Calculated properties

crystal, space group, system, theory, Seebeck coefficient at 600 K (doping 1e+18 per cm³) [μV/K], Seebeck coefficient at 600 K (doping 1e+19 per cm³) [μV/K], Seebeck coefficient at 600 K (doping 1e+20 per cm³) [μV/K], Seebeck coefficient at 600 K (doping 1e+21 per cm³) [μV/K]
Al2TiO5, Cmc21, hole carriers, HSE06 + spin-orbit coupling, 824, 626, 428, 236